First-principles data

crystal  symmetry  theory  result
CoNiSn2  P-3m1, no. 164  PET-OMat-S (machine-learned potential)  unit cell volume 69.39 Å³; number of formula units Z 1
TiO2  P3221  rev-vdW-DF2  unit cell volume 152.4 Å³; number of atoms in the cell 9